rocksalt TiN / PET-OMAD-S (machine-learned potential) / average linear thermal expansion coefficient at 300 K: 5.561 ×10⁻⁶ K⁻¹ / heat-capacity-weighted average of the mode Grüneisen parameters at 300 K: 1.445 / constant-pressure heat capacity (Cp) at 300 K: 36.74 J/(mol K) / entropy S at T = 298.15 K: 30.28 J/(mol K) [experimental value: linear thermal expansion coefficient 9.4 10⁻⁶/K (mean coefficient), heat capacity 38.8 J/(mol K) (ceramic, 273 K), standard entropy 30.263 J/(mol K) (298 K)]
monoclinic La$_2$MgNiO$_6$ (C2/m, No. 12) / r2SCAN+U, harmonic / first phononic bandgap edge ratio f$_{upper}$/f$_{lower}$ from r2SCAN+U (1 when there is no gap): 1.1 / zero-point vibrational energy (ZPVE) calculated with r2SCAN+U: 64.4 meV per atom / vibrational entropy at 298 K (r2SCAN+U): 198 J/(mol K)
orthorhombic Be$_2$InSbN$_4$ (Pmn2$_1$, No. 31) / r2SCAN, harmonic, at constant volume / r²SCAN-calculated harmonic lattice heat capacity C$_v$ at 298 K: 131.2 J/(mol K)
melt-quenched amorphous Zr$_{62}$W$_{38}$ / r2SCAN (remark: a learned potential made the glass) / S$_{vib}$(300 K): 4.74 k_B per atom / energy of zero-point motion: 24.5 meV per atom